First-principles data

Calculations on orthorhombic Sb2S3(100) covered by cubic Na2Se(110) with r2SCAN+rVV10 yield an interfacial work of separation of 0.30 J/m2, a minimum distance across the interface d_min of 2.74 Å and an interface dipole potential step ΔV of -0.66 eV. Calculations on FrP3O8 (P-3) with r2SCAN meta-GGA yield an elastic stiffness constant C11 of 151 GPa, an elastic stiffness constant C12 of 13.0 GPa, an elastic stiffness constant C13 of 25.9 GPa, an elastic stiffness constant C33 of 64.7 GPa, an elastic stiffness constant C44 of 29.6 GPa and an elastic stiffness constant C14 of -6.6 GPa. With r2SCAN+U, we obtain for FrNiPdF5 (Imma) a principal component of the electric field gradient at the francium site of 17.4 ×10²¹ V/m², an EFG asymmetry parameter η at the Fr site of 0.15, a principal component of the electric field gradient at the nickel site of -1.74 ×10²¹ V/m², an EFG asymmetry parameter η at the Ni site of 0.34, an unsigned quadrupole coupling constant (QCC) of Ni of 6.81 MHz and a highest Ni NQR frequency of 3.47 MHz. With r2SCAN meta-GGA, we obtain for ScPtAu2 (P4mm) a wavelength of the reflectance dip of 690 nm and a R_min at the reflectivity dip of 41 %. Calculations on scandium(III) sulfide (C2/c) with r2SCAN meta-GGA yield a square root of the per-axis mean-square displacement (MSD) of Sc at 0 K of 0.047 Å and a square root of the per-axis mean-square displacement (MSD) of S at 0 K of 0.051 Å. With SevenNet-l3i5+D3(BJ) (machine-learned potential), we obtain for LaSbO4 (I41/a) a wavenumber of the lowest-lying optical phonon at the Brillouin zone centre (negative if imaginary) of 76.58 cm-1. With r2SCAN meta-GGA, we obtain for Zr2Cr3Ir (Cmcm) a DOS at the Fermi level (SOC included) of 0.74 per eV per atom and an atomisation energy per atom including spin-orbit effects of 4.94 eV per atom. Calculations on C50H60N4S2 (P-1) (at 4 GPa) with HSE06+D3(BJ) (remark: doubtful: the cell isn't fully relaxed) yield a computed direct band gap of 1.237 eV.